Computed values

Compound & Space group & Theory & net magnetic moment μ [μB per atom] \\
\hline
Th$_4$Ge$_3$Se & I4/mmm & DFT-r2SCAN & 0.00 \\
Ca$_2$CuGa$_3$ & Cm & DFT-r2SCAN & 0.00 \\
Na$_2$Cu(SO$_4$)$_2$·2H$_2$O & P2$_1$/c & r²SCAN+U & 0.05 \\
SrMn$_4$O$_8$ & R$\bar{3}$m & r²SCAN+U & 0.32 \\